Y₄Co₃ [P3̄] was studied in r²SCAN, where its dNN(Co–Co) equals 2.25 Å and its nearest-neighbour Y–Co distance equals 2.82 Å.